Simulation summary

[Stillinger-Weber (force field)] CdZn2S3 in P63mc, #186: conventional cell volume (12 atoms) = 256.2 Å³
[PBE] RbInTe2 in I4/mcm, #140: conventional cell volume = 618.2 Å³, number of atoms in the cell = 16
[PET-MAD-S 1.6 (machine-learned potential)] In2AlPAs2 in Imm2, #44: conventional cell volume = 306.7 Å³, number of atoms in the cell = 12
[r²SCAN+rVV10] BiH4Cl in P21/m, #11: conventional cell volume (12 atoms) = 198.5 Å³
[PET-OMAD-S+D3(BJ) (machine-learned potential)] CsKNa2Te2 in P4mm: conventional cell volume = 206.0 Å³, number of formula units Z = 1
[PBE] SmMnS2Br in Pnma: conventional cell volume (Z = 4) = 449.8 Å³
[r²SCAN+rVV10] K2PtCl4 in P4/mmm, #123: conventional cell volume (7 atoms) = 195.7 Å³
[r2SCAN] Ag2CdSiS4 in Pmn21: conventional cell volume (16 atoms) = 356.0 Å³
[r2SCAN] BiInO2 in R-3m: conventional cell volume (hexagonal axes) = 201.5 Å³, number of formula units Z = 3, volume per atom = 16.79 Å³
[MACE-MPA-0+D3(BJ) (machine-learned potential)] Cs2Se3 in Cmc21, #36 (remark: doubtful: it relaxed to a cell whose proportions differ from the given one's by over 8%): conventional cell volume (Z = 4) = 763.7 Å³, volume per atom = 38.18 Å³
[PBEsol] Ru2MnPt3Ni2 in Cmmm, #65: conventional cell volume (16 atoms) = 209.9 Å³, volume per atom = 13.12 Å³
[WC] V3NbO10 in Amm2, #38: conventional cell volume (28 atoms) = 410.0 Å³, volume per atom = 14.64 Å³
[LDA] LaYGaSn in Amm2: conventional cell volume = 210.8 Å³, number of formula units Z = 2
[r²SCAN+rVV10] La2H3 in R-3m, #166: conventional cell volume (hexagonal axes, 15 atoms) = 256.1 Å³
[optB86b-vdW] Ag2Cu2TiS4 in I-42m, #121: conventional cell volume (Z = 2) = 353.8 Å³
[r2SCAN] Mg2PdAl in F-43m, #216: conventional cell volume (Z = 4) = 262.9 Å³
[r²SCAN+rVV10] ScBi3As4 in C2, #5: conventional cell volume (Z = 8) = 1625 Å³
[r2SCAN] MgPd4 in I4/m, #87: conventional cell volume (10 atoms) = 151.4 Å³, volume per atom = 15.14 Å³
[r²SCAN+rVV10] NaLi2Bi in Fm-3m, #225: conventional cell volume = 332.3 Å³, number of formula units Z = 4, volume per atom = 20.77 Å³
[r2SCAN] SrNdCuS3 in Pnma, #62: conventional cell volume = 552.5 Å³, number of atoms in the cell = 24
[r2SCAN] Pt4Ag2InGa in P4/mmm: conventional cell volume (16 atoms) = 258.3 Å³, volume per atom = 16.14 Å³
[r2SCAN] Hf3W2ReGe3 in Amm2, #38: conventional cell volume = 302.6 Å³, number of atoms in the cell = 18, volume per atom = 16.81 Å³
[PBE+D3(BJ)] TiPt3SSe7 in Pm, #6 (remark: doubtful: it relaxed to a cell whose proportions differ from the given one's by over 8%): conventional cell volume = 240.6 Å³, number of formula units Z = 1
[r2SCAN] Ag5In2O6 in P-31m: conventional cell volume = 183.8 Å³, number of formula units Z = 1, volume per atom = 14.14 Å³